Calculations on CaMg (space group Pm-3m, no. 221) with r2SCAN yield a minimum over directions of the r2SCAN phonon-limited resistivity ρ at 300 K of 8.22 micro-ohm cm, a ratio of the largest to the smallest principal resistivity calculated with r2SCAN of 1.00, a phonon-limited resistivity at 77 K from the Ziman formula (r2SCAN) of 1.35 micro-ohm cm, a r2SCAN phonon-limited TCR at 300 K of 0.358 % per K, an electron transport lifetime τ<sub>tr</sub> at 300 K (Drude model, r2SCAN) of 16.5 fs and a Drude plasma frequency calculated with r2SCAN of 6.02 eV. Calculations on Y<sub>3</sub>Rh<sub>2</sub>Au<sub>3</sub> (space group P-62m, no. 189) with r2SCAN yield a minimum over directions of the r2SCAN phonon-limited resistivity ρ at 300 K of 23.23 micro-ohm cm.